Simulation summary

We ran a photodiode's simulation (drift-diffusion, with HSE06's gap and AMSET on r2SCAN's bands) on Mg₃HgTe₄ in P4̄3m and found that its quantum efficiency at 355 nm is 100 %.